Calculated properties

r²SCAN+rVV10 run on RbLiNbBr6 [P-31c] finished: ΔEf = -1.4 eV atom⁻¹
r²SCAN run on tetragonal Cu5Sc4Ca [P4/mmm] finished: Re εr at 633 nm wavelength = -4.1, imaginary part of the dielectric function at 633 nm = 7.9
r²SCAN run on La2Hf2O7 [P21] finished: total (electronic + ionic) dielectric constant = 30; vs expt.: La2Hf2O7 (amorphous): static permittivity 18 (approximate, MBD film on Si)
r²SCAN+rVV10 run on a-Ta0.71Al0.17Y0.12O2.21 (remark: a learned potential made the glass; this method failed its lab check; its conductivities tend to be low) finished: Allen–Feldman thermal conductivity κAF at 300 K = 0.685 W/m·K, coefficient of thermal diffusivity at 300 K = 0.313 mm²/s
r²SCAN+rVV10 run on triclinic C12H9BrN2O [P-1] finished: electron band mass = 5.50 m₀
PET-OMat-S (machine-learned potential) run on Ti6Mo3WAl2 [I4mm] finished: V/N = 16 Å3/atom
r²SCAN run on orthorhombic GaMn5V6 [Immm] finished: V 3d PDOS per atom integrated over occupied states = 3.9, centre of gravity of the occupied V 3d states with respect to the Fermi energy = -1.85 eV, Mn 3d PDOS per atom integrated over occupied states = 5.8, centre of gravity of the occupied Mn 3d states with respect to the Fermi energy = -2.45 eV, Ga 4s PDOS per atom integrated over occupied states = 1.3, centre of gravity of the occupied Ga 4s states with respect to the Fermi energy = -7.20 eV
r²SCAN run on monoclinic RhNi2Ca4C5 [C2/m] finished: Re εr at 633 nm wavelength = 6.4, imaginary part of the dielectric function at 633 nm = 12
r²SCAN+rVV10 run on rhombohedral AISe [R3m] finished: interband ε2 at 3 eV = 4.1, interband ε2 at 5 eV = 8.7
r²SCAN+rVV10 with HSE06 band edges run on film of tetraindium triselenide (010) on Mg3NF3(100) finished: VBO (In4Se3 − Mg3NF3) = 2.21 eV, CBO (In4Se3 − Mg3NF3) = -2.65 eV
DD-r²SCANH with spin-orbit coupling run on rhombohedral GaScZnO4 [R3m] finished: minimum direct energy gap less the fundamental gap with the dielectric-dependent hybrid DD-r²SCANH = 0.00 eV
r²SCAN + spin-orbit coupling run on monoclinic Tl2Na2B10O17 [C2/c] finished: energy separation of the spin-split valence bands = 0.00 meV, spin-splitting parameter α of the valence band = 0.00 eV Å, CB spin splitting = 0.00 meV, conduction-band spin-splitting coefficient α = 0.00 eV Å